Computed values

At the r²SCAN level, the 99Ru Mössbauer spectrum of RuScH [Pmma] shows a Ru isomer shift relative to Ru metal of -0.26 mm/s, a Ru quadrupole coupling constant of -0.15 mm/s, an EFG V_zz (Ru) of -1.88 ×10²¹ V/m² and a quadrupole asymmetry parameter for ruthenium of 0.67.